Compound, Method, Modulus of rigidity (G) [GPa], Modulus of elasticity [GPa], Poisson's ratio, Calculated density [g cm⁻³], Bulk modulus under hydrostatic loading [GPa], A_U
α-strontium carbodiimide, r²SCAN, 17.3, 47.0, 0.36, 3.18, 56.5, 0.51